Simulation summary

Q: What does r2SCAN give for a neutral Ti vacancy in La4Ti3O12 (R-3) (site 6c at 0 0 0.42, Ti-rich)?
A: The net moment change is 0.0 μB.